Task: estimate the DFT-r2SCAN result for Nb4C2SbAs (space group P-6m2, #187).
Answer: interband part of Im ε(ω) at a photon energy of 3 eV 13 and interband part of Im ε(ω) at a photon energy of 5 eV 12

Task: estimate the DFT-r2SCAN result for NbMnRhGa (space group F-43m).
Answer: interband part of Im ε(ω) at a photon energy of 0.5 eV 49, interband part of Im ε(ω) at a photon energy of 0.75 eV 37, interband part of Im ε(ω) at a photon energy of 1 eV 32, interband part of Im ε(ω) at a photon energy of 1.25 eV 27, interband part of Im ε(ω) at a photon energy of 1.5 eV 23 and interband part of Im ε(ω) at a photon energy of 2 eV 31

Q: What does DFT-r2SCAN give for PtLaGe (space group Imm2, #44)?
A: The interband part of Im ε(ω) at a photon energy of 3 eV is 16 and the interband part of Im ε(ω) at a photon energy of 5 eV is 10.

Task: estimate the DFT-r2SCAN result for Zn4Ni5V (space group P4/mmm, #123).
Answer: interband part of Im ε(ω) at a photon energy of 3 eV 12 and interband part of Im ε(ω) at a photon energy of 5 eV 7.4

Q: What does DFT-r2SCAN give for V2MoB4 (space group Immm)?
A: The interband part of Im ε(ω) at a photon energy of 3 eV is 15 and the interband part of Im ε(ω) at a photon energy of 5 eV is 9.5.

Task: estimate the DFT-r2SCAN result for Zr2V3Si4 (space group P21/c).
Answer: interband part of Im ε(ω) at a photon energy of 0.5 eV 57, interband part of Im ε(ω) at a photon energy of 0.75 eV 50, interband part of Im ε(ω) at a photon energy of 1 eV 36, interband part of Im ε(ω) at a photon energy of 1.25 eV 28, interband part of Im ε(ω) at a photon energy of 1.5 eV 24 and interband part of Im ε(ω) at a photon energy of 2 eV 18

Task: estimate the DFT-r2SCAN result for CaFe2Al (space group Pmma).
Answer: interband part of Im ε(ω) at a photon energy of 3 eV 11 and interband part of Im ε(ω) at a photon energy of 5 eV 4.7

Q: What does DFT-r2SCAN give for Sn2Y2Sr2S (space group I4/mmm, #139)?
A: The interband part of Im ε(ω) at a photon energy of 0.5 eV is 11, the interband part of Im ε(ω) at a photon energy of 0.75 eV is 5.2, the interband part of Im ε(ω) at a photon energy of 1 eV is 13, the interband part of Im ε(ω) at a photon energy of 1.25 eV is 14, the interband part of Im ε(ω) at a photon energy of 1.5 eV is 14 and the interband part of Im ε(ω) at a photon energy of 2 eV is 13.